{"formula": "La2Ni15Rh2", "sg": "R-3m", "xc": "r2SCAN meta-GGA", "ρλ along the worst axis [×10⁻¹⁶ Ω m²]": 18.0, "spin polarization of the current [%]": 36}
{"formula": "cubic perovskite LaCuO3", "case": "under an applied pressure of 4 GPa", "xc": "HSE12s", "calculated bandgap energy [eV]": 0.00}
{"formula": "Pt2Se3S", "sg": "P-3m1", "xc": "r²SCAN+rVV10", "B/G": 1.50, "longitudinal wave speed c_L [km/s]": 3.16, "shear wave velocity [km/s]": 1.88, "Debye velocity [km/s]": 2.08, "θ_Debye [K]": 225, "minimum lattice thermal conductivity [W m-1 K-1]": 0.51}
{"formula": "NiCo3F8", "sg": "P1", "xc": "r²SCAN+U", "Néel temperature T_N [K]": 24, "magnetic transition temperature (MFA) [K]": 87, "Weiss constant θ [K]": -87, "energy width of the spin-wave spectrum [meV]": 21, "highest magnon speed [km/s]": 5.0, "magnon velocity (minimum) [km/s]": 0.35}